Calculated properties

- C1 Sc2 (101̄0) surface in P3̄m1, 14.2 Å slab: DFT (PBEsol) electron work function 2.79 eV
- Mo1 Pd8 (100) surface in I4/mmm: r2SCAN meta-GGA electron work function 4.81 eV
- Co1 Ga3 (001) surface in P4₂/mnm, top layer a half-occupied layer of Ga, then Ga: r2SCAN meta-GGA electron work function 4.20 eV
- Co1 Ir3 (112̄0) surface in P6̄m2, 4.0 Å slab: PBEsol+SOC (remark: doubtful) electron work function 5.02 eV
- orthorhombic NiGe (010) surface, 3.4 Å slab: vdW-DF-cx electron work function 4.73 eV
- Ge2 Mg1 Pt7 (101) surface in I4/mmm, top layer a half-occupied layer of Pt, then Pt and Ge: r2SCAN meta-GGA electron work function 5.00 eV
- Hf1 Te1 (110) surface in I4₁md: r2SCAN+rVV10 electron work function 3.55 eV
- Hf3 Mg5 (110) surface in P4/mmm, 4.4 Å slab: DFT (PBEsol) electron work function 3.57 eV
- Ir3 Rh1, (111) thin film, thickness ≈ 9 Å: r2SCAN meta-GGA electron work function 5.45 eV
- Al21 Pd8 (100) surface in I4₁/a, top layer a half-occupied layer of Al, then Al and Al: r2SCAN meta-GGA electron work function 4.24 eV
- Ag4 La3 Si4 (114) surface in Immm, top layer Si, then Si and LaAg: r2SCAN meta-GGA electron work function 3.65 eV
- B1 Mo4 Zr9 (101̄1) surface in P6₃/mmc: r2SCAN meta-GGA electron work function 3.76 eV